Simulation summary

Crystal & Symmetry & Case & Method & Remark & Result \\
\hline
ordered Hf$_{0.5}$Ti$_{0.5}$O$_2$ & I4$_1$md, no. 109 & free holes & r2SCAN+SOC & - & thermopower S with 1e+18 carriers/cm³ at room temperature 589 μV K⁻¹; thermopower S with 1e+19 carriers/cm³ at room temperature 391 μV K⁻¹; thermopower S with 1e+20 carriers/cm³ at room temperature 200 μV K⁻¹; thermopower S with 1e+21 carriers/cm³ at room temperature 60 μV K⁻¹ \\
GaS & R-3m & holes & r2SCAN+SOC & - & thermopower S with 1e+18 carriers/cm³ at room temperature 491 μV K⁻¹; thermopower S with 1e+19 carriers/cm³ at room temperature 295 μV K⁻¹; thermopower S with 1e+20 carriers/cm³ at room temperature 118 μV K⁻¹; thermopower S with 1e+21 carriers/cm³ at room temperature 26 μV K⁻¹ \\
MgCdSe2 & R3m & holes & r2SCAN+SOC & - & thermopower S with 1e+18 carriers/cm³ at room temperature 480 μV K⁻¹; thermopower S with 1e+19 carriers/cm³ at room temperature 289 μV K⁻¹; thermopower S with 1e+20 carriers/cm³ at room temperature 141 μV K⁻¹; thermopower S with 1e+21 carriers/cm³ at room temperature 48 μV K⁻¹ \\
SrPdTeO$_6$ & P312, no. 149 & free holes & HSE06+SOC & - & thermopower S with 1e+18 carriers/cm³ at room temperature 633 μV K⁻¹; thermopower S with 1e+19 carriers/cm³ at room temperature 436 μV K⁻¹; thermopower S with 1e+20 carriers/cm³ at room temperature 246 μV K⁻¹; thermopower S with 1e+21 carriers/cm³ at room temperature 106 μV K⁻¹ \\
P-copper tungsten sulfide & - & n-type conduction & r2SCAN+SOC & - & thermopower S with 1e+18 carriers/cm³ at room temperature -577 μV K⁻¹; thermopower S with 1e+19 carriers/cm³ at room temperature -380 μV K⁻¹; thermopower S with 1e+20 carriers/cm³ at room temperature -190 μV K⁻¹; thermopower S with 1e+21 carriers/cm³ at room temperature -64 μV K⁻¹ \\
AgZnPS$_4$ & Pna2$_1$, no. 33 & n-type conduction & HSE06+SOC & - & thermopower S with 1e+18 carriers/cm³ at room temperature -574 μV K⁻¹; thermopower S with 1e+19 carriers/cm³ at room temperature -377 μV K⁻¹; thermopower S with 1e+20 carriers/cm³ at room temperature -195 μV K⁻¹; thermopower S with 1e+21 carriers/cm³ at room temperature -67 μV K⁻¹ \\
Sr6HfO8 & Fm-3m & holes & r2SCAN+SOC & - & thermopower S with 1e+18 carriers/cm³ at room temperature 791 μV K⁻¹; thermopower S with 1e+19 carriers/cm³ at room temperature 593 μV K⁻¹; thermopower S with 1e+20 carriers/cm³ at room temperature 395 μV K⁻¹; thermopower S with 1e+21 carriers/cm³ at room temperature 199 μV K⁻¹ \\
protactinium pentachloride (PaCl$_5$) & C2/c, no. 15 & n-type conduction & HSE06+SOC & The electrons are so heavy that they may hop rather than move in bands, which the calculation assumes & thermopower S with 1e+18 carriers/cm³ at room temperature -816 μV K⁻¹; thermopower S with 1e+19 carriers/cm³ at room temperature -618 μV K⁻¹; thermopower S with 1e+20 carriers/cm³ at room temperature -419 μV K⁻¹; thermopower S with 1e+21 carriers/cm³ at room temperature -213 μV K⁻¹ \\
calcium chromate (CaCrO$_4$) & Cmcm, no. 63 & n-type conduction & r2SCAN+SOC & - & thermopower S with 1e+18 carriers/cm³ at room temperature -748 μV K⁻¹; thermopower S with 1e+19 carriers/cm³ at room temperature -550 μV K⁻¹; thermopower S with 1e+20 carriers/cm³ at room temperature -356 μV K⁻¹; thermopower S with 1e+21 carriers/cm³ at room temperature -188 μV K⁻¹ \\
CdSnGeAsP & P1, no. 1 & free holes & HSE06+SOC & - & thermopower S with 1e+18 carriers/cm³ at room temperature -24 μV K⁻¹; thermopower S with 1e+19 carriers/cm³ at room temperature 143 μV K⁻¹; thermopower S with 1e+20 carriers/cm³ at room temperature 74 μV K⁻¹; thermopower S with 1e+21 carriers/cm³ at room temperature 31 μV K⁻¹ \\
LaIr4B4 & P42/n & holes & r2SCAN+SOC & The undoped crystal's own electrons and holes change the coefficient by 10 μV/K or more up to 10²¹ per cm³ at 300 K, up to 10²¹ at 600 K and up to 10²¹ at 900 K, and the second set's often at heavier doping and lower temperature too. Those values, of which some even have their sign reversed, hang on the overlap, and on giving electrons and holes the same relaxation time. r2SCAN can close a real gap. HSE06 gives these bands no gap & thermopower S with 1e+18 carriers/cm³ at room temperature 4 μV K⁻¹; thermopower S with 1e+19 carriers/cm³ at room temperature 4 μV K⁻¹; thermopower S with 1e+20 carriers/cm³ at room temperature 4 μV K⁻¹; thermopower S with 1e+21 carriers/cm³ at room temperature -2 μV K⁻¹ \\
KYO2 & R-3m & holes & HSE06+SOC & - & thermopower S with 1e+18 carriers/cm³ at room temperature 704 μV K⁻¹; thermopower S with 1e+19 carriers/cm³ at room temperature 507 μV K⁻¹; thermopower S with 1e+20 carriers/cm³ at room temperature 325 μV K⁻¹; thermopower S with 1e+21 carriers/cm³ at room temperature 180 μV K⁻¹ \\
AgAuTeSe$_3$ & P2$_1$/m, no. 11 & free holes & HSE06+SOC & - & thermopower S with 1e+18 carriers/cm³ at room temperature 393 μV K⁻¹; thermopower S with 1e+19 carriers/cm³ at room temperature 212 μV K⁻¹; thermopower S with 1e+20 carriers/cm³ at room temperature 78 μV K⁻¹; thermopower S with 1e+21 carriers/cm³ at room temperature 25 μV K⁻¹ \\
Sr$_2$ZrGeO$_6$ & Fm$\bar{3}$m, no. 225 & n-type conduction & r2SCAN+SOC & - & thermopower S with 1e+18 carriers/cm³ at room temperature -585 μV K⁻¹; thermopower S with 1e+19 carriers/cm³ at room temperature -388 μV K⁻¹; thermopower S with 1e+20 carriers/cm³ at room temperature -203 μV K⁻¹; thermopower S with 1e+21 carriers/cm³ at room temperature -75 μV K⁻¹ \\
Ba$_2$Mg$_2$As$_3$ & C2/m, no. 12 & free holes & r2SCAN+SOC & The undoped crystal's own electrons and holes change the coefficient by 10 μV/K or more up to 10¹⁸ per cm³ at 600 K and up to 10¹⁹ at 900 K, and the second set's often at heavier doping and lower temperature too. Those values hang on the gap, and on giving electrons and holes the same relaxation time. r2SCAN usually makes a gap too narrow & thermopower S with 1e+18 carriers/cm³ at room temperature 518 μV K⁻¹; thermopower S with 1e+19 carriers/cm³ at room temperature 322 μV K⁻¹; thermopower S with 1e+20 carriers/cm³ at room temperature 137 μV K⁻¹ \\
Ca$_6$TeSe$_5$ & C2/m, no. 12 & n-type conduction & HSE06+SOC & - & thermopower S with 1e+18 carriers/cm³ at room temperature -486 μV K⁻¹; thermopower S with 1e+19 carriers/cm³ at room temperature -290 μV K⁻¹; thermopower S with 1e+20 carriers/cm³ at room temperature -118 μV K⁻¹; thermopower S with 1e+21 carriers/cm³ at room temperature -27 μV K⁻¹ \\
YSnF$_7$ & P2$_1$/c, no. 14 & n-type conduction & HSE06+SOC & - & thermopower S with 1e+18 carriers/cm³ at room temperature -458 μV K⁻¹; thermopower S with 1e+19 carriers/cm³ at room temperature -263 μV K⁻¹; thermopower S with 1e+20 carriers/cm³ at room temperature -100 μV K⁻¹ \\
SrY$_2$F$_8$ & C2/m, no. 12 & n-type conduction & r2SCAN+SOC & - & thermopower S with 1e+18 carriers/cm³ at room temperature -502 μV K⁻¹; thermopower S with 1e+19 carriers/cm³ at room temperature -306 μV K⁻¹; thermopower S with 1e+20 carriers/cm³ at room temperature -132 μV K⁻¹; thermopower S with 1e+21 carriers/cm³ at room temperature -37 μV K⁻¹ \\
cesium trifluoromethoxide (CsCOF$_3$) & P2$_1$/c, no. 14 & n-type conduction & r2SCAN+SOC & - & thermopower S with 1e+18 carriers/cm³ at room temperature -416 μV K⁻¹; thermopower S with 1e+19 carriers/cm³ at room temperature -224 μV K⁻¹; thermopower S with 1e+20 carriers/cm³ at room temperature -74 μV K⁻¹ \\
GeSi2S6 & C2/c & holes & HSE06+SOC & - & thermopower S with 1e+18 carriers/cm³ at room temperature 533 μV K⁻¹; thermopower S with 1e+19 carriers/cm³ at room temperature 336 μV K⁻¹; thermopower S with 1e+20 carriers/cm³ at room temperature 158 μV K⁻¹ \\
Rb$_2$GeS$_3$ & C2/m, no. 12 & free holes & r2SCAN+SOC & - & thermopower S with 1e+18 carriers/cm³ at room temperature 644 μV K⁻¹; thermopower S with 1e+19 carriers/cm³ at room temperature 447 μV K⁻¹; thermopower S with 1e+20 carriers/cm³ at room temperature 259 μV K⁻¹; thermopower S with 1e+21 carriers/cm³ at room temperature 109 μV K⁻¹ \\
Ba$_2$H$_3$Br & P$\bar{3}$m1, no. 164 & free holes & r2SCAN+SOC & - & thermopower S with 1e+18 carriers/cm³ at room temperature 490 μV K⁻¹; thermopower S with 1e+19 carriers/cm³ at room temperature 293 μV K⁻¹; thermopower S with 1e+20 carriers/cm³ at room temperature 108 μV K⁻¹; thermopower S with 1e+21 carriers/cm³ at room temperature 13 μV K⁻¹ \\
AgRhF$_4$ & P2$_1$/c, no. 14 & n-type conduction & r2SCAN+SOC & The undoped crystal's own electrons and holes change the coefficient by 10 μV/K or more up to 10¹⁸ per cm³ at 600 K and up to 10¹⁹ at 900 K, and the second set's often at heavier doping and lower temperature too. Those values hang on the gap, and on giving electrons and holes the same relaxation time. r2SCAN usually makes a gap too narrow. HSE06 gives these bands a gap of 2.27 eV & thermopower S with 1e+18 carriers/cm³ at room temperature -684 μV K⁻¹; thermopower S with 1e+19 carriers/cm³ at room temperature -486 μV K⁻¹; thermopower S with 1e+20 carriers/cm³ at room temperature -291 μV K⁻¹; thermopower S with 1e+21 carriers/cm³ at room temperature -117 μV K⁻¹ \\
ordered BaTe$_{0.5}$Se$_{1.5}$ & Immm, no. 71 & n-type conduction & HSE06+SOC & - & thermopower S with 1e+18 carriers/cm³ at room temperature -3 μV K⁻¹; thermopower S with 1e+19 carriers/cm³ at room temperature -2 μV K⁻¹; thermopower S with 1e+20 carriers/cm³ at room temperature 3 μV K⁻¹ \\
monoclinic calcium pyroniobate & - & n-type conduction & HSE06+SOC & - & thermopower S with 1e+18 carriers/cm³ at room temperature -570 μV K⁻¹; thermopower S with 1e+19 carriers/cm³ at room temperature -372 μV K⁻¹; thermopower S with 1e+20 carriers/cm³ at room temperature -182 μV K⁻¹; thermopower S with 1e+21 carriers/cm³ at room temperature -70 μV K⁻¹ \\
K$_2$Ag$_4$S$_3$ & C2/m, no. 12 & free holes & r2SCAN+SOC & The undoped crystal's own electrons and holes change the coefficient by 10 μV/K or more up to 10¹⁹ per cm³ at 600 K and up to 10¹⁹ at 900 K, and the second set's often at heavier doping and lower temperature too. Those values hang on the gap, and on giving electrons and holes the same relaxation time. r2SCAN usually makes a gap too narrow. HSE06 gives these bands a gap of 0.88 eV & thermopower S with 1e+18 carriers/cm³ at room temperature 479 μV K⁻¹; thermopower S with 1e+19 carriers/cm³ at room temperature 285 μV K⁻¹; thermopower S with 1e+20 carriers/cm³ at room temperature 118 μV K⁻¹; thermopower S with 1e+21 carriers/cm³ at room temperature 28 μV K⁻¹ \\
Ba$_3$ZnO$_4$ & R$\bar{3}$c, no. 167 & n-type conduction & r2SCAN+SOC & - & thermopower S with 1e+18 carriers/cm³ at room temperature -556 μV K⁻¹; thermopower S with 1e+19 carriers/cm³ at room temperature -359 μV K⁻¹; thermopower S with 1e+20 carriers/cm³ at room temperature -173 μV K⁻¹; thermopower S with 1e+21 carriers/cm³ at room temperature -42 μV K⁻¹ \\
SrCaLaSbO$_6$ & Pc, no. 7 & free holes & r2SCAN+SOC & The holes are so heavy that they may hop rather than move in bands, which the calculation assumes & thermopower S with 1e+18 carriers/cm³ at room temperature 748 μV K⁻¹; thermopower S with 1e+19 carriers/cm³ at room temperature 550 μV K⁻¹; thermopower S with 1e+20 carriers/cm³ at room temperature 353 μV K⁻¹; thermopower S with 1e+21 carriers/cm³ at room temperature 166 μV K⁻¹ \\
zinc cyanamide (ZnCN$_2$) & I$\bar{4}$2d, no. 122 & n-type conduction & HSE06+SOC & - & thermopower S with 1e+18 carriers/cm³ at room temperature -462 μV K⁻¹; thermopower S with 1e+19 carriers/cm³ at room temperature -268 μV K⁻¹; thermopower S with 1e+20 carriers/cm³ at room temperature -102 μV K⁻¹; thermopower S with 1e+21 carriers/cm³ at room temperature -27 μV K⁻¹ \\
PdSnS & Pca2$_1$, no. 29 & free holes & HSE06+SOC & - & thermopower S with 1e+18 carriers/cm³ at room temperature 533 μV K⁻¹; thermopower S with 1e+19 carriers/cm³ at room temperature 342 μV K⁻¹; thermopower S with 1e+20 carriers/cm³ at room temperature 177 μV K⁻¹; thermopower S with 1e+21 carriers/cm³ at room temperature 52 μV K⁻¹ \\
YSeS & Immm & electrons & HSE06+SOC & - & thermopower S with 1e+18 carriers/cm³ at room temperature -591 μV K⁻¹; thermopower S with 1e+19 carriers/cm³ at room temperature -393 μV K⁻¹; thermopower S with 1e+20 carriers/cm³ at room temperature -199 μV K⁻¹; thermopower S with 1e+21 carriers/cm³ at room temperature -46 μV K⁻¹ \\
SrSc2O4 & Fd-3m & holes & HSE06+SOC & - & thermopower S with 1e+18 carriers/cm³ at room temperature 719 μV K⁻¹; thermopower S with 1e+19 carriers/cm³ at room temperature 521 μV K⁻¹; thermopower S with 1e+20 carriers/cm³ at room temperature 325 μV K⁻¹; thermopower S with 1e+21 carriers/cm³ at room temperature 148 μV K⁻¹ \\